[r2SCAN meta-GGA] Mg2RuRhAs2 (Ibam): quadrupole coupling size (Ru) = 37.2 MHz, highest NQR line (Ru) = 11.1 MHz, field gradient Vzz (Rh) = 3.21 ×10²¹ V/m², field gradient's asymmetry (Rh) = 0.47, field gradient Vzz (As) = -12.2 ×10²¹ V/m², field gradient's asymmetry (As) = 0.10
[r2SCAN meta-GGA] CaCu4Si3 (P4/mmm): magnetic moment = 0.0 μB/atom
[optB86b-vdW] Ti3Nb3W2O16 (P-1): magnetic moment = 0.0 μB/atom
[r2SCAN meta-GGA] chalcopyrite BeGeAs2, self-trapped hole (STH) (remark: no self-trapped carrier was found): trapping energy = 0.00 eV